TaWMo (#65) was studied in SevenNet-0 (machine-learned potential), where its unit cell volume (Z = 4) equals 200.6 Å³.
Within r²SCAN+U, GdCu(SeO3)2Cl (P-1) is found to have a unit cell volume of 676.3 Å³ and a number of atoms in the cell of 44.
Within BLYP, Cu2CdWO4 (I4mm) is found to have a unit cell volume of 277.7 Å³ and a number of formula units Z of 2.
LiSnAs (#166) was studied in PET-OMAD-S (machine-learned potential), where its unit cell volume (hexagonal axes, Z = 6) equals 392.9 Å³.
Within PET-OMAD-S (machine-learned potential), CdAl2SnSb4 (Cm) is found to have a unit cell volume of 504.0 Å³ and a number of atoms in the cell of 16.
Within GFN1-xTB (tight binding), TaW₇ (#123) is found to have a unit cell volume (8 atoms) of 132.8 Å³.
1T-HfSe₂ was studied in rev-vdW-DF2, where its unit cell volume (3 atoms) equals 75.74 Å³ and its volume per atom equals 25.25 Å³.
Within r²SCAN, Cs₂PbCl₅Br (#107) is found to have a unit cell volume (18 atoms) of 605.4 Å³ and a volume per atom of 33.64 Å³.
Na₅Bi₄ (#71) was studied in r²SCAN+rVV10, where its unit cell volume equals 499.3 Å³ and its number of formula units Z equals 2.
Within BEEF-vdW, Ru₄SiGe (#31) is found to have a unit cell volume (12 atoms) of 165.1 Å³ and a volume per atom of 13.76 Å³.
Within r²SCAN+D3(BJ), ScSeCl (#186) is found to have a unit cell volume (6 atoms) of 148.6 Å³.
MgZr₃ (#25) was studied in MS1, where its unit cell volume equals 91.52 Å³, its number of formula units Z equals 1 and its volume per atom equals 22.88 Å³.
Within r²SCAN, Ag₂ScRuO₅ (#2) is found to have a unit cell volume of 469.1 Å³, a number of atoms in the cell of 36 and a volume per atom of 13.03 Å³.
LiScBi₂O₇ (#5) was studied in SevenNet-0 (machine-learned potential), where its unit cell volume (Z = 2) equals 309.7 Å³ and its volume per atom equals 14.08 Å³.
NiTe (#166) was studied in PBE+D3(BJ), where its unit cell volume (hexagonal axes) equals 230.0 Å³ and its number of atoms in the cell equals 12.
ZnInGeN₃ (#33) was studied in r²SCAN, where its unit cell volume (Z = 8) equals 608.6 Å³.